At the HSE06, as a correction to r2SCAN+rVV10 level, the (101) surface plane of orthorhombic BaPbO3 (remark: from the mean of two faces 1.6 eV apart; about 1.6 eV more on a face of like energy; a learned potential puts a cut that couldn't be used 0.08 J/m² lower) shows a surface ionisation potential at the HSE06 level of 5.32 eV and an electron affinity χ of the lowest-energy surface calculated with HSE06 of 4.79 eV.

According to r2SCAN+rVV10, Ag1 Se1 Y2 [R-3m] has a lightness (L*) of 64, an a* value of -4, a CIELAB b* of -2 and a colour coordinate C* (CIELAB) of 5.

According to r²SCAN, Pd5 Sc2 Zr1 [Pbam] has a density of states at the Fermi level of 0.54 per eV per atom.

According to r2SCAN+rVV10, As1 Ir1 Te1 [P2_13] has a compression modulus of 158 GPa.

At the r2SCAN+rVV10 level, Ac1 Cd1 Cl6 K1 [P-31c] shows a per-atom electron population of the occupied K(3p) states of 6.0, a K 3p-band center vs. VBM (occupied states) of -10.76 eV, a per-atom electron population of the occupied Cd(4d) states of 10, a Cd 4d-band center vs. VBM (occupied states) of -6.06 eV, a per-atom electron population of the occupied Ac(6d) states of 1.5 and a per-atom electron population of the occupied Ac(5f) states of 0.5.

At the r2SCAN + spin-orbit coupling level, p-type carriers in Ba2 Mg1 P2 [Ibam] (remark: The undoped crystal's own electrons and holes change the coefficient by 10 μV/K or more up to 10¹⁸ per cm³ at 900 K, and the second set's often at heavier doping and lower temperature too. Those values hang on the gap, and on giving electrons and holes the same relaxation time. r2SCAN usually makes a gap too narrow. HSE06 gives these bands a gap of 1.27 eV) shows a peak relaxation-time-normalized power factor at 300 K with S at least 100 μV K⁻¹ in absolute value of 10 ×10¹⁰ W/(m K² s).

According to r²SCAN, Al2 Ba1 Ge1 S6 [P1] has a frequency of the strongest IR mode of 454 cm⁻¹, an integrated IR intensity (strongest peak) of 657 km/mol, a total infrared absorption intensity of 3806 km/mol and a highest LO frequency of the IR-active modes of 505 cm⁻¹.

According to r2SCAN+U+rVV10, CsNaCoCl4 [P21/m] has a ΘCW of -3.8 K.

According to r2SCAN+rVV10, Cs1 Mn1 Te3 Y1 [Cmcm] has an average Cs Bader charge of 0.79 e, an average Y Bader charge of 1.87 e, an average Mn Bader charge of 0.89 e and an average Te Bader charge of -1.18 e.

According to r2SCAN+rVV10 with HSE06 band edges, the point defect As_{P} in ordered KMgAs0.5P0.5 [P4mm] (in the growth that favours it most) has a formation energy in the 0 charge state with the Fermi level at the valence band maximum of -0.03 eV.

According to r²SCAN, F6 Hg1 Na3 [R3] (at 12 GPa) has a lowest optical-branch frequency at the BZ center (negative for an imaginary mode) of 36.17 cm⁻¹.

At the r2SCAN+rVV10 and r2SCAN level, Se2 Sr1 [I4/mcm] shows a frequency of the strongest IR mode of 144 cm⁻¹, an integrated IR intensity (strongest peak) of 213 km/mol, a total infrared absorption intensity of 354 km/mol and a highest LO frequency of the IR-active modes of 183 cm⁻¹.

At the r²SCAN level, Ga1 In1 Te1 [P3m1] shows a ρ_calc of 6.28 g/cc, an E_compound − E_competing phases of 134 meV/atom, a cohesive energy Ec of 2.69 eV/atom and a DOS(EF) of 0.29 per eV per atom.

According to r2SCAN+rVV10, As1 Au2 In1 Se4 [P1] has an energy separation between the two highest valence bands of 0.47 eV.

At the r2SCAN with HSE06 band edges level, N vacancy in Mg8B5N10I [Imma] (site 16j at 0.14 0.04 0.65, in the growth that favours it most) (remark: further charges may be stable) shows a formation energy in the +1 charge state with the Fermi level at the valence band maximum of -0.92 eV, a formation energy in the 0 charge state with the Fermi level at the valence band maximum of 2.05 eV and a formation energy in the -1 charge state with the Fermi level at the valence band maximum of 6.85 eV.

According to r2SCAN+rVV10, Pt3Sn(111)/monolayer SnSe (remark: the sheet didn't stay whole) has an unrelaxed work of adhesion of 1.908 J/m², an out-of-plane spacing between the 2D layer and the electrode of 2.429 Å, a WF of the contact of 5.269 eV and a vacuum level shift on adding the 2D layer of -0.899 eV.

At the optB86b-vdW level, Mo4 Nb3 Ru1 [P4/mmm] shows a D(E) averaged from about 0.2 eV below to about 0.2 eV above EF of 0.980 states/eV per atom.

At the r²SCAN level, the (100) surface of Ni2NbSn [Fm-3m] (ending in half a plane of NbSn over 2 Ni) shows a directionally averaged tensile surface stress of 1.7 N/m.

According to r²SCAN, pentlandite Co8FeS8 has a ρ_calc of 5.72 g/cc.

According to r2SCAN+U+rVV10 shifted to the HSE06 gap, Cl9 Cr2 Pb1 Rb3 [C2] has a theoretical blueshift of the absorption onset from the bandgap of 0.10 eV, an optical absorption edge at 10 μm⁻¹ (direct transitions only) of 2.86 eV, an α_dir(589 nm) of 0.00 per μm and a maximum theoretical PV efficiency for a 0.5-micrometer-thick absorber (direct absorption only) of 11.2 %.

At the optB88-vdW level, N3 Ta1 Ti2 [R32] shows a ΔHf of -1.52 eV/atom.

At the r2SCAN + spin-orbit coupling level, Cs1 F6 Na1 Si1 [P312] shows a spin-orbit-induced spin splitting in the valence band of 0.00 meV and a spin-orbit-induced spin splitting in the conduction band of 0.00 meV.

According to PBEsol+DMFT at 600 K with a fixed double counting, Fe5Si3 [Pbam] (double counting: fixed, bands: pbesol, kelvin: 600) has a smaller of the magnetic-ion shares of the valence and conduction band edge states in DMFT, taken as 0 when no gap exists or a wide band sets it of 0.00 %.

At the MS0 level, CdSrMgMoO6 [F-43m] shows a theoretical minimum direct band gap of 0.774 eV.